Computed values

The (401) surface of C$_2$ONSF in Pca2$_1$ was studied in r2SCAN+rVV10, where its surface energy γ equals 0.1 J/m².